Computed values

r2SCAN meta-GGA predicts that Mg2PtBi [P4/mmm] has a volume per atom of 21.0 Å^3/atom.
DFT-LDA gives LiGeBiTe$_{3}$(11-20) surface [P3m1] (8.5 Å thick film) a calculated minimum direct energy gap of 1.018 eV.
HSE06 hybrid DFT predicts that laurionite-type barium hydroxide iodide(100) surface (I termination above O, from the bulk band edges) has a VBM depth below vacuum of 7.28 eV.
DFT (PBEsol) predicts that In$_{3}$Co$_{2}$ [P-3m1] has a DOS near E$_{F}$ (about ±0.2 eV) of 0.935 states/eV per atom, a spin polarization near the Fermi level of -23.57 %, a Voigt–Reuss–Hill shear modulus of 55.19 GPa, a VRH-averaged elastic modulus E of 142.8 GPa, a C11 of 182.3 GPa and a C12 of 91.91 GPa.
r2SCAN+U gives RbFeCl3·2H2O [Pcca, No. 54] an average electron effective mass of 31.00 m₀.
r2SCAN+SOC gives a zirconium substitutional on titanium (Zr$_\text{Ti}$) in VTi [P4/nmm] (site fraction 1/16) a DOS near E$_{F}$ (about ±0.4 eV) of 1.464 states/eV per atom.
r2SCAN+U shifted to the HSE06 gap gives Co3Cr3Te2O16 [Cm] a direct optical absorption onset E$_{onset}$ at 10 μm⁻¹ of 1.68 eV and a direct absorption coefficient at 589 nm of 6.9 per μm.
r2SCAN+rVV10 with HSE06 band edges gives ZnIn$_{2}$Se$_{4}$(100) (I-4)/Si(100) (Fd-3m) a barrier height for holes going from ZnIn$_{2}$Se$_{4}$ to Si of -0.740 eV and a barrier height for electrons going from Si to ZnIn$_{2}$Se$_{4}$ of -0.0398 eV.
r2SCAN+SOC predicts that ScV4Ru5 [P4/mmm] has a magnetic anisotropy constant K of -0.059 MJ/m³ and a magnetic anisotropy ΔE of -0.013 meV per magnetic atom.
HSE06 hybrid DFT predicts that ZnAg$_{3}$Sr$_{2}$ [Fmmm] has a DOS near E$_{F}$ (about ±0.4 eV) of 0.443 states/eV per atom.
HSE06 hybrid DFT predicts that Ag4Zn2Si2Se3S5 [P1] (+4.5% uniaxial strain along [100]) has a calculated minimum direct energy gap of 2.470 eV.
r2SCAN+rVV10 gives CeCs$_{2}$I$_{2}$Br$_{4}$ [I4/mmm] a volume per atom of 40.1 Å^3/atom.
r2SCAN meta-GGA predicts that InY$_{2}$LaN [P4/mmm] has a magnitude of e²qQ/h at the N site of 0.758 MHz and a highest zero-field quadrupole resonance frequency of the N nuclei of 0.569 MHz.
r2SCAN+SOC gives holes in delafossite AgAlO2 [R-3m] a thermoelectric power (TEP) at 900 K with doping of 1e+18 per cubic centimetre of 856 μV/K, a thermoelectric power (TEP) at 900 K with doping of 1e+19 per cubic centimetre of 658 μV/K, a thermoelectric power (TEP) at 900 K with doping of 1e+20 per cubic centimetre of 460 μV/K and a thermoelectric power (TEP) at 900 K with doping of 1e+21 per cubic centimetre of 261 μV/K.
In the lab, PbRbPS4 (phase not stated) shows a density of 4.053 g/cm³ (153 K, X-ray density, below the 182-184 K transition). r2SCAN+rVV10 predicts that PbRbPS$_{4}$ [P2$_{1}$2$_{1}$2$_{1}$] has a ΔE$_{hull}$ of 0.0 meV/atom, a crystal binding energy relative to isolated atoms of 3.66 eV/atom, a mass density of 4.04 g/cm3 and an E$_{form}$ (SOC) of -0.798 eV/atom.
r2SCAN+rVV10 gives a KF(100) (Fm-3m)/BaSnO$_{3}$(100) (Pm-3m) junction a separation work of 0.828 J m⁻², a shortest film–substrate distance of 2.12 angstrom and a dipole-induced potential shift at the interface of -2.70 eV.
EAM (force field) gives Fe2Pt6CuAg [Cm] a lowest zone-center optical phonon frequency (negative if imaginary) of 45.16 cm⁻¹.
r2SCAN+rVV10 gives C$_{14}$H$_{26}$Cu$_{2}$N$_{4}$O$_{10}$(11-1) surface [P-1] (H (out of HO) termination above O (out of HO) and H$_{2}$O) a mean of the two principal surface stresses (tension positive) of 0.3 N/m.
r2SCAN+rVV10 gives Ba$_{5}$SiAt$_{4}$ [I4/m] an electronic density of states at the Fermi level N(E$_{F}$) of 0.52 per eV per atom.
r2SCAN meta-GGA predicts that CaPF$_{7}$ [P-1] (calculated at 300 K) has an ω at 50% κ$_{ph}$ accumulation (100 nm grains) of 65 cm⁻¹ and an ω at 90% κ$_{ph}$ accumulation (100 nm grains) of 337 cm⁻¹.
r2SCAN meta-GGA predicts that CoMn$_{3}$Ti$_{4}$ [P4/mmm] has a Bader partial charge averaged over Ti sites of 1.17 e, a Bader partial charge averaged over Mn sites of -1.12 e and a Bader partial charge averaged over Co sites of -1.31 e.
r2SCAN meta-GGA gives Al$_{2}$Ag$_{5}$Sr [Immm] a reflectance at 450 nm of 71 %, a reflectance at 550 nm of 81 %, a reflectance at 633 nm of 84 % and a reflectance at 650 nm of 83 %.
r2SCAN meta-GGA gives Sr2OsO5 [Pnma] a K$_{0}$ of 100 GPa.
HSE06 hybrid DFT gives an aluminum substitutional on gallium paired with a gallium vacancy defect (Al$_\text{Ga}$–Vac$_\text{Ga}$) in IGZO (InGaZnO$_{4}$) [P2/m] (ordered alloy) (remark: Al_Ga–v_Ga can rearrange into a lower defect) a metastable charge-state transition level (-/2-) referenced to the VBM of 1.41 eV and a metastable charge-state transition level (-/2-) under the CBM of 1.57 eV.